DFT results

DFT-PBEsol run on triclinic Ba₂MnN₃ (P1̄, no. 2), same cell size and shape as Ca₂MnN₃ finished: nearest-neighbor distance averaged over all atoms = 1.934 Å, ⟨d⟩ from the Ba site to its 7 NNs = 2.602 Å
r²SCAN+rVV10 run on Pt₂Te₃ (0001) with a Li (100) overlayer finished: interface separation energy = 1.21 J/m2, minimum atom–atom distance between film and substrate = 2.56 Å, work function of Li minus that of Pt₂Te₃ = -1.66 eV
DFT-PBEsol run on monoclinic PbMg₂ZnSe₄ (Pm, no. 6) finished: mean atomic volume = 26.6 Å³ per atom
DFT (r2SCAN) run on orthorhombic Ba₆Ag₅Ge (Immm, no. 71) finished: optical reflectivity R at 450 nm = 49 %, optical reflectivity R at 550 nm = 37 %, optical reflectivity R at 633 nm = 34 %, optical reflectivity R at 650 nm = 36 %
DFT (r2SCAN) run on tetragonal ScAu₂ (I4/mmm, no. 139) finished: plasma frequency ωp = 4.6 eV, vF,rms = 0.67 ×10⁶ m/s, logarithmic moment ωln of the Eliashberg function = 12 meV, coupling-weighted RMS phonon energy = 17 meV, Eliashberg function moment 2∫ω α²F(ω) dω = 50 meV², phonon energy at 50% of the integrated e-ph coupling strength λ = 10 meV
r²SCAN shifted to the HSE06 gap run on trigonal PbCu₂SiS₄ (P3₂21, no. 154) finished: calculated absorption threshold measured from the band-gap energy = 0.30 eV, absorption threshold for vertical transitions at α = 10 μm⁻¹ = 3.06 eV, α_dir(589 nm) = 0.00 per μm, η_max of an ideal 0.5 μm thick solar cell (direct transitions only) = 9.4 %
HSE06 with spin–orbit coupling run on orthorhombic CaSnSeS (Pmm2, no. 25), conduction electrons finished: S at carrier concentration 1e+18 cm⁻³ and T = 900 K = 25 μV K⁻¹, S at carrier concentration 1e+19 cm⁻³ and T = 900 K = -141 μV K⁻¹, S at carrier concentration 1e+20 cm⁻³ and T = 900 K = -142 μV K⁻¹
DFT (r2SCAN) run on Zn4MnOS4 (Cm), at 300 K finished: median mean free path of heat-carrying phonons = 140 nm, κ-weighted median phonon speed = 2.8 km s⁻¹, median relaxation time of heat-carrying phonons = 49 ps
DFT (r2SCAN) run on tetragonal TbCoSi₃ (I4mm, no. 107) finished: ΔSC (no 4f moments) = 0.016 meV, London penetration depth λL without 4f magnetic moments = 56 nm, SC coherence length (4f electrons treated as nonmagnetic) = 5700 nm, electronic heat capacity coefficient renormalised by electron-phonon coupling = 4.6 mJ/(K² mol of formula units), spin-summed density of states at the Fermi energy = 0.29 per eV per atom, plasma frequency ωp = 4.1 eV
DFT (r2SCAN) run on cubic Y₁₂Ru₆Bi (Im3̄, no. 204) finished: magnetic moment per atom = 0.09 μB/atom
r²SCAN with spin–orbit coupling run on stannite Cu₂CdSnSe₄, conduction electrons (remark: The undoped crystal's own electrons and holes change the coefficient by 10 μV/K or more up to 10¹⁸ per cm³ at 300 K, up to 10¹⁹ at 600 K and up to 10¹⁹ at 900 K, and the second set's often at heavier doping and lower temperature too. Those values hang on the gap, and on giving electrons and holes the same relaxation time. r2SCAN can close a real gap) finished: (S²σ/τ)_max at T = 300 K = 1.8 ×10¹⁰ W/(m K² s), (S²σ/τ)_max at T = 600 K = 7.2 ×10¹⁰ W/(m K² s), (S²σ/τ)_max at T = 900 K = 15 ×10¹⁰ W/(m K² s)
r²SCAN with spin–orbit coupling run on monoclinic Ag₂CO₃, hole carriers (remark: The undoped crystal's own electrons and holes change the coefficient by 10 μV/K or more up to 10¹⁸ per cm³ at 600 K and up to 10¹⁹ at 900 K, and the second set's often at heavier doping and lower temperature too. Those values hang on the gap, and on giving electrons and holes the same relaxation time. r2SCAN usually makes a gap too narrow. HSE06 gives these bands a gap of 1.87 eV) finished: S at carrier concentration 1e+18 cm⁻³ and T = 600 K = 709 μV K⁻¹, S at carrier concentration 1e+19 cm⁻³ and T = 600 K = 521 μV K⁻¹, S at carrier concentration 1e+20 cm⁻³ and T = 600 K = 324 μV K⁻¹, S at carrier concentration 1e+21 cm⁻³ and T = 600 K = 136 μV K⁻¹
isotropic Eliashberg theory in r²SCAN run on Ti4ZnN2 (Cmcm) finished: superconducting transition temperature from isotropic Eliashberg theory = 0.0 K
PET-OMat-S (machine-learned potential) run on cubic CuSn₂ (Fm3̄m, no. 225) finished: lowest zone-center optical phonon frequency (negative if imaginary) = 99.68 cm⁻¹
DFT (r2SCAN) run on W2Mo5 (R-3m) finished: E_form = 0.00 eV per atom
PET-MAD-S 1.6 (machine-learned potential) run on monoclinic Mg₂SnGeAs₂P₂ (C2, no. 5) finished: compression modulus = 58 GPa
DFT (r2SCAN) run on monoclinic Ca₃GaN₃ (P2₁/c, no. 14) finished: splitting of the top two valence bands = 0.00 eV
r²SCAN+rVV10 run on tetragonal C₈H₁₆Cu₄I₄S₄ (P4/n, no. 85) finished: mn* parallel to the (001) plane = 0.48 m_0, electron effective mass along c = 2.2 m_0
hybrid DFT (HSE06) run on tetragonal Cu₂InGaSe₄(101) surface (I4̄, no. 82), Se-terminated, with In, Se and Ga beneath, from the bulk band edges finished: CBM depth below vacuum = 4.56 eV
DFT (r2SCAN) run on tetragonal Mg₄Ag₅Sn (P4/mmm, no. 123) finished: ratio of absorption cross-section to particle volume for a small sphere suspended in water at wavelengths of 400 to 700 nm = 11 μm²/μm³, ratio of absorption cross-section to particle volume for a small sphere suspended in water at wavelengths of 700 to 1350 nm = 2.9 μm²/μm³
DFT (r2SCAN) run on tetragonal FeNi₆Si (P4/mmm, no. 123) finished: magnetic moment per atom = 0.77 μB/atom
DFT (r2SCAN) run on monoclinic Sc₄IrPt₅ (C2/m, no. 12) finished: Sc 3d contribution to N(EF) in states per eV per Sc atom = 0.36, Ir 5d contribution to N(EF) in states per eV per Ir atom = 0.23, Pt 5d contribution to N(EF) in states per eV per Pt atom = 0.15
r²SCAN+rVV10 run on trigonal RbTlPbBr₆ (P312, no. 149) finished: nearest-neighbour bond length d(Tl–Br) = 2.77 Å, nearest-neighbour bond length d(Pb–Br) = 3.02 Å, nearest-neighbour bond length d(Rb–Br) = 3.38 Å
PBEsol+DMFT run on cubic TiNb₃CN₃ (Pm3̄m, no. 221) finished: highest long-lived on-site d-electron moment in the paramagnetic (PM) phase = 0.103 μ_B, largest instantaneous d-shell moment m_inst = 1.612 μ_B
DFT (r2SCAN) run on CaGdO(BO3) (Pnma) finished: magnetic moment per atom = 0.00 μB/atom
DFT (r2SCAN) run on tetragonal Ca₅AgAu₂ (I4/mcm, no. 140) finished: unscreened free-carrier plasma energy ħω_p = 3.03 eV, smallest principal value of unscreened ħω_p = 2.93 eV, lowest plasmon energy = 8.86 eV, localized surface plasmon resonance quality factor −ε1/ε2 at 633 nm = 1.4, solar absorptance of an opaque sample = 28 %, light transmittance τv of a 10 nm layer = 48 %
DFT (LDA) run on BaAuO2 (C2/m) finished: mean atomic volume = 17.0 Å³ per atom
DFT (r2SCAN) run on monoclinic MgMn₅Se₆ (C2/m, no. 12) finished: elastic stiffness C46 = 1.9 GPa
hybrid DFT (HSE06) run on cubic Hf₄BN₃ (Pm3̄m, no. 221) finished: calculated electronic band gap = 0.00 eV
hybrid DFT (HSE06) run on Y3NTe3 (P21/c) finished: calculated electronic band gap = 1.79 eV
hybrid DFT (HSE06) run on orthorhombic Sb₄B₂O₉ (P2₁2₁2, no. 18) finished: magnetic moment per atom = 0.00 μB/atom
DFT (r2SCAN) run on tetragonal Co₂AuAl₃ (P4/mmm, no. 123) finished: absolute local spin moment on Co including SOC = 0.91 μ_B, spin contribution to the total magnetic moment with SOC = 1.49 μB per formula unit